{"compound": "AuMnTiP", "space_group": "P2₁/m", "method": "r²SCAN+rVV10", "volume of the unit cell [Å³]": 1132, "number of formula units Z": 20}
{"compound": "NbSe₄", "space_group": "P4/mcc", "method": "r²SCAN", "unit cell volume (Z = 2) [Å³]": 229.0, "volume per atom [Å³]": 22.90}
{"compound": "HfSiO₄", "space_group": "P4̄m2", "method": "GGA-PBEsol", "unit cell volume [Å³]": 59.03, "number of atoms in the cell": 6, "volume per atom [Å³]": 9.839}
{"compound": "KBr₂", "space_group": "C2/m", "method": "PBE0-1/3", "unit cell volume [Å³]": 509.7, "number of atoms in the cell": 12, "volume per atom [Å³]": 42.47}
{"compound": "Cu6PbSb", "space_group": "P4/mmm", "method": "GGA-PBE", "conventional cell volume [Å³]": 122.0, "number of formula units Z": 1, "volume per atom [Å³]": 15.25}
{"compound": "In₂YTlO₆", "space_group": "R3", "method": "r²SCAN", "unit-cell volume (hexagonal axes, 30 atoms) [Å³]": 406.2, "volume per atom [Å³]": 13.54}
{"compound": "CaTe₂", "space_group": "Pa3̄", "method": "r²SCAN", "unit cell volume [Å³]": 435.8, "number of formula units Z": 4, "volume per atom [Å³]": 36.32}
{"compound": "cubic VCaO₃", "space_group": "Pm3̄m", "method": "CHGNet 0.3.0 (machine-learned potential)", "cell volume (5 atoms) [Å³]": 56.98}